Simulation summary

| formula | symmetry | functional | Al quadrupolar coupling constant C_Q (absolute value) [MHz] | highest NQR transition frequency for Al [MHz] | principal component of the electric field gradient at the germanium site [×10²¹ V/m²] | asymmetry parameter of the electric field gradient at Ge | Ge quadrupolar coupling constant C_Q (absolute value) [MHz] | highest NQR transition frequency for Ge [MHz] |
|---|---|---|---|---|---|---|---|---|
| Al2SrGeO6 | No. 15 | r²SCAN | 5.06 | 1.41 | -7.59 | 0.08 | 36.0 | 5.99 |